First-principles data

Ir2Ga9 (space group Pc) by DFT (r2SCAN) -> energy above the ground-state hull 0.0 meV/atom, cohesive energy 3.93 eV/atom, total DOS at the Fermi energy 0.21 per eV per atom, bare Sommerfeld coefficient 5.5 mJ/(mol K²), mass density 9.32 g/cm^3, energy of formation including the spin-orbit interaction -0.305 eV/atom [measured: Sommerfeld coefficient 6.9 mJ/(mol K²) (Rh2Ga9 type)]